| crystal | functional | remark | thermal conductivity (Allen-Feldman, 100 K) [W/mK] | thermal conductivity (Allen-Feldman, 150 K) [W/mK] | thermal conductivity (Allen-Feldman, 200 K) [W/mK] | thermal conductivity (Allen-Feldman, 250 K) [W/mK] | thermal conductivity (Allen-Feldman, 400 K) [W/mK] | thermal conductivity (Allen-Feldman, 500 K) [W/mK] |
|---|---|---|---|---|---|---|---|---|
| amorphous lead zinc lanthanum tellurium oxide (Pb0.29Zn0.17La0.1Te0.44O1.49) | r2SCAN+rVV10 | a learned potential made the glass; this method failed its lab check; its conductivities tend to be low | 0.264 | 0.324 | 0.363 | 0.390 | 0.433 | 0.447 |